First-principles data

| Formula | Space group | Functional | Electron effective mass m* [m0] |
|---|---|---|---|
| Ga2TiO5 | Cmcm | DFT (r2SCAN) | 1.70 |
| HfZrN2I2 | Pmm2 | r2SCAN+rVV10 | 0.47 |